Calculated properties

KFeH4P4O14 [P-1]; r²SCAN+U+rVV10; elastic tensor component C11: 74.3 GPa; elastic tensor component C12: 22.1 GPa; elastic tensor component C13: 30.2 GPa; elastic tensor component C22: 83.8 GPa; elastic tensor component C23: 33.8 GPa; elastic tensor component C33: 76.9 GPa
Mg2Ni3Ga2 [R-3m]; r²SCAN; λ_dip (reflectance): 460 nm; reflectivity at the bottom of the spectral dip: 37 %
Fe3Sn2Ge [P6/mmm], collinear up-up-down state; mTASK; theoretical band gap E_g: 0.00 eV
Ca5Bi3 [P6_3/mcm]; r²SCAN+rVV10; net magnetization: 0.12 Bohr magnetons per atom
33R-carborundum [R3m]; DD-r²SCANH; theoretical band gap E_g: 3.18 eV; vs measured: band gap 3.0 eV (33R)
CaHf2N3 [P6_3/mmc]; r²SCAN; Drude plasma energy ħΩ_p: 4.44 eV; r.m.s. Fermi speed: 7.22 ×10⁵ m/s; interconnect figure of merit ρλ: 18.2 ×10⁻¹⁶ Ω m²; smallest principal plasma frequency: 3.33 eV; largest intraband plasma frequency: 4.90 eV; ρλ product along the best axis: 14.9 ×10⁻¹⁶ Ω m²
CNH6F [R3m], ε_biax = +1.5% in the (0001) plane, all other strains zero; r²SCAN+D3(BJ); theoretical min. direct gap: 7.092 eV
InGa2P2As [I-4m2], at 1.5 GPa; PET-MAD-S 1.6 (machine-learned potential); lowest ω_opt(Γ) (< 0 if imaginary): 72.75 cm-1; orientation-averaged phonon thermal conductivity at 300 K: 32.78 W/m·K; lattice thermal conductivity perpendicular to the c axis at 300 K: 35.75 W/m·K; mean κ_lat of the monoisotopic crystal at T = 300 K: 33.41 W/m·K
MnCrI4 [C2/m]; r²SCAN+U+rVV10; effective electron mass at 20° to the [10−1] direction: 0.75 mₑ; effective electron mass in the b direction: 0.84 mₑ; effective mass of electrons at an angle of 23° to the normal of the (100) plane: 1.2 mₑ
gold(II) sulfate (AuSO4) [P-1], at T = 300 K; r²SCAN+rVV10; volumetric specific heat at constant volume: 1.95 MJ/(m³ K)
Mg6RhPd2 [P-3m1]; r²SCAN; interband ε_2 at 0.5 eV: 101; interband ε_2 at 0.75 eV: 58; interband ε_2 at 1 eV: 32; interband ε_2 at 1.25 eV: 17; interband ε_2 at 1.5 eV: 13; interband ε_2 at 2 eV: 12
Hf2Mo3Al4 [Fmmm]; r²SCAN; interband ε_2 at 0.5 eV: 59; interband ε_2 at 0.75 eV: 41; interband ε_2 at 1 eV: 35; interband ε_2 at 1.25 eV: 33; interband ε_2 at 1.5 eV: 31; interband ε_2 at 2 eV: 26
SrTm2O4 [Pnma]; HSE (remark: 4f levels left out); theoretical minimum direct band gap: 5.39 eV
SrCuAsF [P4/nmm], +2.25% shear, axes [100] and [001]; r²SCAN+rVV10; N(E) within ~0.2 eV of E_F: 0.352 states/eV per atom; strain energy: 1.270 meV/atom; shear component of the stress tensor: 1.017 GPa
LuBiCd2O6 [R-3]; r²SCAN; E_f: -1.81 eV atom⁻¹
Sr4BiO7 [P2_1]; r²SCAN; F_vib(50 K): 47 meV/atom; F_vib(100 K): 44 meV/atom; F_vib(200 K): 30 meV/atom; F_vib(298 K): 7 meV/atom; F_vib(600 K): -105 meV/atom; F_vib(1000 K): -310 meV/atom